Simulation summary

Formula, Symmetry, Functional, Result
tantalum vanadium carbide (Ta₅VC₆), Pmmm, PBE, volume of the conventional unit cell (12 atoms) 131.2 Å³
scandium sulfide (Sc₂S), P6₃mc, LDA, volume of the conventional unit cell 116.5 Å³; number of formula units Z 2
AsS2, P-3m1, r²SCAN+rVV10, volume of the conventional unit cell (3 atoms) 60.38 Å³; volume per atom 20.13 Å³
B₉C₃N₈, P4̄m2, r²SCAN, volume of the conventional unit cell (20 atoms) 118.6 Å³
HfZr₂GeO₈, P4̄m2, SevenNet-l3i5 (machine-learned potential), volume of the conventional unit cell 136.3 Å³; number of formula units Z 1; volume per atom 11.36 Å³
iron vanadium molybdenum oxide (FeVMoO₇), R3, r²SCAN, volume of the conventional unit cell (hexagonal axes) 521.7 Å³; number of atoms in the cell 30
zirconium tantalum niobium germanide (Zr₂TaNbGe₂), P4̄m2, r²SCAN, volume of the conventional unit cell 112.0 Å³; number of formula units Z 1
potassium magnesium aluminum nitride (KMgAl₃N₄), P1̄, HSE06, volume of the conventional unit cell (36 atoms) 427.3 Å³
cobalt tin germanide (Co₂SnGe₂), P3̄m1, HSE12s+SOC, volume of the conventional unit cell (5 atoms) 74.34 Å³; volume per atom 14.87 Å³
nickel iridium germanide (Ni₉IrGe₂), P4/mmm, r²SCAN, volume of the conventional unit cell (12 atoms) 135.1 Å³; volume per atom 11.26 Å³
vanadium phosphide (V₃P), Pm3̄n, MS1, volume of the conventional unit cell 97.82 Å³; number of atoms in the cell 8
potassium sodium zinc oxide (KNaZn₃O₄), Cm, PBEsol, volume of the conventional unit cell (18 atoms) 241.6 Å³
SnSb2Se2Te2, Imm2, PET-MAD-S 1.6 (machine-learned potential), volume of the conventional unit cell (14 atoms) 442.1 Å³; volume per atom 31.58 Å³
ZrTiO4, I41/a, rigid-ion Morse (force field), volume of the conventional unit cell (24 atoms) 263.0 Å³
rutile HfO2, P42/mnm, CHGNet 0.3.0 (machine-learned potential), volume of the conventional unit cell (Z = 2) 76.34 Å³
lead tin zinc telluride (PbSnZn₂Te₄), R3m, LDA, volume of the conventional unit cell (hexagonal axes) 646.4 Å³; number of formula units Z 3; volume per atom 26.93 Å³
tetragonal silicon disulfide, I4̄2d, SevenNet-0 (machine-learned potential), volume of the conventional unit cell (12 atoms) 278.6 Å³
Mg₂HfGeSe₆, R3, r²SCAN, volume of the conventional unit cell (hexagonal axes) 704.9 Å³; number of atoms in the cell 30
Zn₄S₃Te, Cm, PBEsol, volume of the conventional unit cell 339.1 Å³; number of formula units Z 2
YPbPS, P4/mmm, PBEsol, volume of the conventional unit cell (4 atoms) 94.70 Å³
barium silver uranium sulfide (BaAg₂U₂S₇), I4/mmm, r²SCAN+rVV10, volume of the conventional unit cell 564.2 Å³; number of formula units Z 2; volume per atom 23.51 Å³
VPd₇ intermetallic, I4/mmm, PBEsol, volume of the conventional unit cell (16 atoms) 228.6 Å³
ZrGa₂ intermetallic, P6/mmm, LDA, volume of the conventional unit cell 50.61 Å³; number of atoms in the cell 3; volume per atom 16.87 Å³
Zn3Si2GeP6, C2, LDA, volume of the conventional unit cell 445.8 Å³; number of atoms in the cell 24
vanadium ruthenium silicide (VRuSi), F4̄3m, PBEsol, volume of the conventional unit cell 181.2 Å³; number of atoms in the cell 12
NaScCuAgCl₆, R3, PBEsol, "volume of the conventional unit cell (hexagonal axes, 30 atoms) 678.0 Å³"
hafnium niobium telluride (HfNbTe₄), P3̄m1, rVV10, volume of the conventional unit cell 353.8 Å³; number of atoms in the cell 12
FeCo2Ni4Au, Pmm2, EAM (force field), volume of the conventional unit cell (8 atoms) 94.16 Å³; volume per atom 11.77 Å³
CrFeNi₂ intermetallic, P4mm, PBE, volume of the conventional unit cell (Z = 1) 44.43 Å³
TaTi2Al6, C222, r²SCAN, volume of the conventional unit cell 298.9 Å³; number of atoms in the cell 18; volume per atom 16.61 Å³
tungsten chromium selenide (WCrSe₆), P4/mmm, PBEsol, volume of the conventional unit cell 224.0 Å³; number of atoms in the cell 8
hafnium tungsten nitride (HfW₃N₆), P6₃/mcm, r²SCAN, volume of the conventional unit cell (Z = 2) 235.6 Å³